hexagonal diamond Si [P6_3/mmc], holes by HSE06 + SOC → Seebeck coefficient at 300 K (doping 1e+18 per cm³) 422 μV/K, Seebeck coefficient at 300 K (doping 1e+19 per cm³) 237 μV/K, Seebeck coefficient at 300 K (doping 1e+20 per cm³) 89 μV/K
double perovskite NbTmBa2O6 by DFT-HSE06 (remark: 4f levels left out) → calculated least direct gap 4.50 eV
MgScCu2 [Fm-3m], +2% biaxial strain in the (111) plane, other dimensions held by DFT-HSE06 → lowest optical phonon at the zone centre (negative if imaginary) 77.95 cm⁻¹
Pt3Mg2O8 [C2/m], interstitial Mg by DFT-HSE06 (remark: further charges may be stable) → transition level above valence band (+2/+1) 1.36 eV, transition level below conduction band (+2/+1) 1.68 eV